Simulation summary

| compound | symmetry | method | remark | formation enthalpy [eV atom⁻¹] |
|---|---|---|---|---|
| La6AmO12 | #148 | r2SCAN | - | -3.46 |
| Be2STe | I-42d | PBEsol | - | -0.67 |
| RbInAsH | P63mc | PBEsol | - | -0.33 |
| Ta6NbW5 | #71 | r2SCAN | - | -0.08 |
| CdHg2Te3 | #36 | r²SCAN+D3(BJ)-ATM | - | -0.29 |
| AgPu(PO4)2 | #2 | r²SCAN+U | - | -2.39 |
| CuGa2Te4 | #39 | r2SCAN | - | -0.30 |
| LiTlSeO4 | #173 | r2SCAN | - | -1.24 |
| Ba2Ni2US5 | #12 | r2SCAN | - | -1.66 |
| TiCr6Mn2 | #12 | r2SCAN | - | 0.02 |
| Ta4NbCN4 | P3m1 | rSCAN | doubtful: it includes the strain energy of another functional's geometry | -1.16 |
| CsLiMgO2 | #12 | r²SCAN+rVV10 | - | -2.13 |
| C22H24CuN14O6 | P-1 | r²SCAN+rVV10 | - | -0.19 |
| MgMnCr4Se8 | #216 | r2SCAN | - | -0.97 |
| Zr6ZnAl | #123 | r2SCAN | - | -0.22 |
| ScNbZn4 | #216 | r2SCAN | - | -0.26 |